DFT results

At the r2SCAN with spin–orbit coupling level, 2H-VS2 (P63/mmc) shows a mL(V) with spins along the c direction of -0.008 μ_B and a mL(V) with spins along the a direction of -0.004 μ_B.
According to r2SCAN with spin–orbit coupling, CoGa3 (Cmcm) has a mL(Co) with spins along the c direction of 0.024 μ_B.